Calculated properties

MnP-type NiGe, +2% uniaxial strain along [001], other dimensions held by PET-OMAD-S (machine-learned potential) → lowest optical phonon at the zone centre (negative if imaginary) 97.49 cm⁻¹
Ti₃S₂Te₄ (P3m1, #156) by r²SCAN+rVV10 → lowest optical phonon at the zone centre (negative if imaginary) 20.36 cm⁻¹
Sr2ThLi2Te5 (C2/m) by DFT-PBEsol → lowest optical phonon at the zone centre (negative if imaginary) 44.81 cm⁻¹
In4AlN5 (I-4m2) by DFT (r2SCAN) → lowest optical phonon at the zone centre (negative if imaginary) 84.08 cm⁻¹, mean lattice thermal conductivity at 300 K 59.90 W/(m K), lattice thermal conductivity across the c axis at 300 K 69.99 W/(m K), mean lattice thermal conductivity at 300 K with a single isotope of each element 60.36 W/(m K)
GaNb₂C MAX phase (P6₃/mmc, #194), +2.4% biaxial strain in the (10-10) plane, other dimensions held by DFT (r2SCAN) → lowest optical phonon at the zone centre (negative if imaginary) 73.86 cm⁻¹
Co₃Ni₂Ag (P4/mmm, #123) by DFT-PBEsol → lowest optical phonon at the zone centre (negative if imaginary) 88.86 cm⁻¹
ZrMgK₂S₄ (P2/m, #10) by DFT (r2SCAN) → lowest optical phonon at the zone centre (negative if imaginary) 78.40 cm⁻¹
half-Heusler SnIrTa by PET-OMat-S (machine-learned potential) → lowest optical phonon at the zone centre (negative if imaginary) 155.3 cm⁻¹, mean lattice thermal conductivity at 300 K 14.92 W/(m K), mean lattice thermal conductivity at 300 K with a single isotope of each element 15.13 W/(m K)
AgTeF₆ (Fm-3m, #225) by hybrid DFT (HSE06) → lowest optical phonon at the zone centre (negative if imaginary) 34.58 cm⁻¹
TiBa₃S₄O (R3m, #160) by MACE-MPA-0 (machine-learned potential) → lowest optical phonon at the zone centre (negative if imaginary) 35.65 cm⁻¹
PdO2F (C2221) by hybrid DFT (HSE06) → lowest optical phonon at the zone centre (negative if imaginary) 84.06 cm⁻¹
Hf₂NaN₃ (P-3m1, #164), +1% biaxial strain in the (0001) plane by BLYP → lowest optical phonon at the zone centre (negative if imaginary) 56.97 cm⁻¹
AlB₄N₅ (I-4, #82), +3% biaxial strain in the (001) plane by DFT (r2SCAN) → lowest optical phonon at the zone centre (negative if imaginary) 452.3 cm⁻¹, mean lattice thermal conductivity at 300 K 112.9 W/(m K), lattice thermal conductivity across the c axis at 300 K 110.5 W/(m K), lattice thermal conductivity along the c axis at 300 K 117.8 W/(m K), mean lattice thermal conductivity at 300 K with a single isotope of each element 121.9 W/(m K)
NiK₄P₂S₈ (P-1, #2) by MACE-MPA-0+D3(BJ) (machine-learned potential) → lowest optical phonon at the zone centre (negative if imaginary) 27.82 cm⁻¹
AlPtZr (P-62m, #189) by DFT (r2SCAN) (remark: doubtful: it relaxed to a cell whose proportions differ from the given one's by over 8%) → lowest optical phonon at the zone centre (negative if imaginary) 89.48 cm⁻¹
Ni₂HfSi₂ (I4/mmm, #139) by DFT-PBEsol → lowest optical phonon at the zone centre (negative if imaginary) 139.9 cm⁻¹
AlGa₄As₃N₂ (C2, #5), at 8 GPa by HISS → lowest optical phonon at the zone centre (negative if imaginary) 116.9 cm⁻¹
NiPdTe₄ (P2/m, #10), +4.5% shear strain between [001] and [010] by rVV10 → lowest optical phonon at the zone centre (negative if imaginary) 62.20 cm⁻¹
Ge₃Si₂C (P3m1, #156), +1% biaxial strain in the (10-10) plane, other dimensions held by SevenNet-0 (machine-learned potential) → lowest optical phonon at the zone centre (negative if imaginary) 69.82 cm⁻¹
ZnFr₂F₅ (P4/mmm, #123), -1% uniaxial strain along [110] by DFT-PBEsol → lowest optical phonon at the zone centre (negative if imaginary) 41.70 cm⁻¹
Sn₂Ru₂LaSr (P4mm, #99) by DFT-PBEsol → lowest optical phonon at the zone centre (negative if imaginary) 75.63 cm⁻¹, resistivity from phonons at 300 K (in the basal plane) 103.9 μΩ cm, resistivity from phonons at 300 K (along c) 103.2 μΩ cm, electron-phonon coupling constant λ 0.463, electrons' mean free path at 300 K 2.397 nm
VIr3 (Pm-3m), -1.5% uniaxial strain along [001] by DFT (r2SCAN) → lowest optical phonon at the zone centre (negative if imaginary) 117.6 cm⁻¹
V₂MgO₆ (C2/m, #12) by DFT-PBEsol → lowest optical phonon at the zone centre (negative if imaginary) 94.58 cm⁻¹
Kr (P63/mmc), at 3 GPa by r²SCAN+D3(BJ) → lowest optical phonon at the zone centre (negative if imaginary) 46.72 cm⁻¹